According to r2SCAN+U, Sr4Co3O9 (space group Imm2) (remark: the magnetic order is undecided) has a total magnetic moment per formula unit of 1.00 μB.
According to r²SCAN, Mg4NiGa12 (space group Im-3m) has a total magnetic moment per formula unit of 0.00 μB.
According to r2SCAN+rVV10, LaAgC (space group C2/m) has a total magnetic moment per formula unit of 0.00 μB.
According to r2SCAN+rVV10, VW3Se5Te3 (space group P3m1) (remark: another spin order may be lower) has a total magnetic moment per formula unit of 1.28 μB.